Simulation summary

DFT (r2SCAN) gives Tl₃PO₄ (P6₃) a D_calc of 7.34 g/cm3, a signed distance to the hull of all other phases (positive above) of -190 meV per atom and a cohesive energy per atom of 4.31 eV per atom.
DFT-PBE predicts that double perovskite Cs₂AgAuCl₆ (I4/mmm) has a D_calc of 4.05 g/cm3 and a cohesive energy per atom of 2.70 eV per atom.
DFT (r2SCAN) gives ScAlGe (Cmcm) a D_calc of 4.48 g/cm3, a signed distance to the hull of all other phases (positive above) of -23 meV per atom, a cohesive energy per atom of 4.47 eV per atom and a DOS at the Fermi level of 0.31 per eV per atom.
DFT-PBE predicts that MgF2 (Fd-3m) has a D_calc of 1.26 g/cm3, a signed distance to the hull of all other phases (positive above) of 134 meV per atom and a cohesive energy per atom of 4.66 eV per atom. Experimentally, MgF2 (P42/mnm) has a density of 3.13 g/cm³ (293 K) and a cohesive energy of 1471 kJ/mol (atomization energy of the solid).
DFT (r2SCAN) predicts that Rb₂AuIn (Cmcm) has a D_calc of 4.82 g/cm3, a cohesive energy per atom of 2.04 eV per atom and a DOS at the Fermi level of 0.706 per eV per atom.
DFT (r2SCAN) gives Na₂CeO₃ (C2/m) a D_calc of 4.55 g/cm3 and a cohesive energy per atom of 5.11 eV per atom.
DFT (r2SCAN) predicts that LiBiTe₂ (Fdd2) has a D_calc of 6.35 g/cm3, a signed distance to the hull of all other phases (positive above) of 48 meV per atom and a cohesive energy per atom of 2.67 eV per atom.
DFT (r2SCAN) gives LuRhIn (Pnma) a D_calc of 10.73 g/cm3, a cohesive energy per atom of 4.87 eV per atom and a DOS at the Fermi level of 0.43 per eV per atom.